Compound  Space group  Case  Functional  Result
LiGa4I5  I4  -  r2SCAN+rVV10  NN Li–I separation 2.97 Å; NN Ga–I separation 3.15 Å
Hf2Pd3Hg  P4mm  -  r2SCAN  NN Hf–Pd separation 2.75 Å; nearest-neighbour spacing d(Pd–Pd) 2.83 Å; NN Pd–Hg separation 2.87 Å
Cu4Cl2IBr  I-4  -  PET-OMAD-S+D3(BJ) (machine-learned potential)  bulk modulus B 63 GPa
Rb2AgGdCl6  Fm-3m  -  r2SCAN+rVV10  gadolinium 4f band centre (filled states only, valence band top at zero) -3.96 eV; per-atom electron population of the occupied Cl(3p) states 5.6; chlorine 3p band centre (filled states only, valence band top at zero) -2.50 eV
SrPb4Te2Se3  Cm  -  PET-OMat-S (machine-learned potential)  enthalpy of formation -0.77 eV atom⁻¹
Cd3AsI2Cl  Pm  -  r2SCAN+rVV10  size of the Cl NMR quadrupolar coupling CQ 17.4 MHz; highest NQR transition frequency for Cl 8.76 MHz
Y8TiN6  R-3  (2-1-19) facet  PBEsol  workfunction 2.73 eV
Mg4Zr  I4/mmm  -  r2SCAN  C11 95.1 GPa; C12 20.5 GPa; C13 39.2 GPa; C33 62.6 GPa; C44 61.1 GPa; C66 20.1 GPa